compound & symmetry & functional & result \\
\hline
Li4Cl3Br & No. 221 & DFT (PBEsol) & unit-cell volume 137.5 Å³; number of formula units Z 1 \\
ScGaO3 & No. 155 & DFT (PBE) & unit-cell volume (hexagonal axes, 30 atoms) 330.0 Å³ \\
B2 CoAl & Pm-3m & DFT (PBEsol) & unit-cell volume 22.43 Å³; number of formula units Z 1 \\
Gd8O8Se3S & P-3m1 & DFT (PBE) & unit-cell volume (Z = 1) 361.0 Å³ \\
Ni2Sn5 & No. 129 & r2SCAN meta-GGA & unit-cell volume (14 atoms) 298.9 Å³ \\
Cs2LuInI6 & No. 139 & DFT (PBEsol) & unit-cell volume (Z = 2) 945.9 Å³ \\
MgSnCdZnO4 & No. 47 & PBE+U & unit-cell volume (8 atoms) 102.2 Å³ \\
CaTh(AsO4)2 & No. 119 & r2SCAN meta-GGA & unit-cell volume 335.0 Å³; number of formula units Z 2; volume per atom 13.96 Å³ \\
Sr4SSe3 & P4/mmm & DFT-LDA & unit-cell volume 225.1 Å³; number of formula units Z 1; volume per atom 28.14 Å³ \\
Zr2MoSi2 & No. 127 & PET-MAD-S 1.6 (machine-learned potential) & unit-cell volume (10 atoms) 170.4 Å³ \\
Mg2VO3 & P-3m1 & r2SCAN+U & unit-cell volume (6 atoms) 57.24 Å³ \\
Fr2HgF2Cl2 & No. 139 & PET-MAD-S 1.6 (machine-learned potential) & unit-cell volume (Z = 2) 397.1 Å³ \\